hexagonal LaPdSi (lanthanum palladium silicide) [P6̄m2]; r2SCAN-L; volume: 22.5 Å³/atom
tetragonal intermetallic Hf₅Co₂Pt [I4/mcm]; DFT-r2SCAN; electronic density of states N(E_F) with SO coupling: 1.06 per eV per atom; cohesive energy including spin-orbit coupling: 6.01 eV per atom
CaBi2Te4 [R-3m]; derived from perturbation theory for the dielectric response (r2SCAN); largest principal refractive index: 3.93; mean Born effective charge Z* of bismuth: 4.80 e
tetragonal intermetallic Hf₂ZrZn [P4mm]; DFT-r2SCAN; electronic DOS at the Fermi energy: 0.90 per eV per atom
tetragonal intermetallic MnCo₂Al₃ [P4/mmm]; DFT-r2SCAN; calculated electronic band gap: 0.00 eV
zabuyelite (Li₂CO₃) [C2/c]; DFT-r2SCAN; rms atomic displacement of lithium per Cartesian direction at 298 K: 0.118 Å; rms atomic displacement of carbon per Cartesian direction at 298 K: 0.090 Å; rms atomic displacement of oxygen per Cartesian direction at 298 K: 0.113 Å
hexagonal CaLaAu₂Sb₂ (calcium lanthanum gold antimonide) [P6₃/mmc], 121Sb Mössbauer parameters; r2SCAN+rVV10; Sb isomer shift relative to InSb: 1.32 mm/s; Sb Mössbauer quadrupole coupling constant e²qQ: 7.08 mm/s; V_zz(Sb): -16.2 ×10²¹ V/m²; (V_xx − V_yy)/V_zz at the Sb site: 0.00
Pd8Ga2P [C2/m]; DFT-r2SCAN; calculated electronic band gap: 0.00 eV
C14H12Cl2O2 [P-1]; r2SCAN+rVV10; stiffness matrix element C11: 15.6 GPa; stiffness matrix element C12: 13.3 GPa; stiffness matrix element C13: 7.7 GPa; stiffness matrix element C22: 24.4 GPa; stiffness matrix element C23: 10.3 GPa; stiffness matrix element C33: 20.0 GPa
orthorhombic intermetallic Sr₂Zn₂Sn₃ [Cmcm]; DFT-r2SCAN; average interband contribution to Im(ε) in the 800–2500 nm range: 24
C10H9BrClNO2 [P21]; r2SCAN+rVV10; calculated min. direct gap: 4.12 eV
Sr3Tl5 [Cmcm]; DFT-r2SCAN; calculated electronic band gap: 0.00 eV